First-principles data

| compound | symmetry | case | method | result |
|---|---|---|---|---|
| PdCu2Zn2 | R-3m | fixed PdAu2Zn2 cell | PBEsol+SOC | mean density of states in a window of roughly ±0.2 eV centred on EF 0.277 states/eV per atom |
| 2H-tungsten diselenide | - | Cr_W defect, under the most favorable growth conditions for the defect | r2SCAN+rVV10 with HSE06 band edges | midgap formation energy 0.87 eV |